Calculated properties

HSE gives FePaSi₂O₈ (space group I4̄m2, No. 119) a max abs(m) in Fe atomic spheres of 4.20 μ_B.
HSE predicts that the Au-Sn pair (Au_Si–Sn_Si) in silicon-I (remark: at or just beyond a band edge in HSE06) has a (2+/+) defect level above the top of the valence band of -0.08 eV and a (2+/+) defect level below the bottom of the conduction band of 1.22 eV.
r²SCAN predicts that V6MoAl (space group Amm2) has a width of the hyperbolic frequency range of 0.00 eV and an avg. Im ε_inter for λ from 800 to 2500 nm of 60.
r²SCAN gives Y₂Au₄ZnSi₃ (space group P4̄m2, No. 115) a shortest Au–Si bond length of 2.38 Å, a shortest Au–Zn bond length of 2.55 Å and a shortest Y–Si bond length of 3.17 Å.
r²SCAN predicts that CsZnGaAs2 (space group C2/m) has an electronic band gap at the r2SCAN level without SOC of 0.60 eV.
r2SCAN+rVV10 gives MnTe₂S₆ (space group C2/m, No. 12) (for T = 600 K) a 50% quantile of the κL-weighted phonon frequency distribution for a 100 nm grain size of 56 cm^-1 and a 90% quantile of the κL-weighted phonon frequency distribution for a 100 nm grain size of 133 cm^-1.
r²SCAN predicts that SrNi4O8 (space group R-3m) has a lowest Γ-point phonon frequency excluding acoustic modes (imaginary reported as negative) of 91.86 cm^-1.
r2SCAN+rVV10 predicts that KUTaS₆ (space group P312, No. 149) has an electron DOS effective mass of 23 m_0, a conduction band effective density of states Nc at room temperature of 2.8e+21 per cm³, an energy of the next conduction band above the lowest one of 0.00 eV, a hole mass of 1.0 m_0, a valence band DOS mass of 1.5 m_0 and an effective density of states for holes at room temperature of 4.7e+19 per cm³.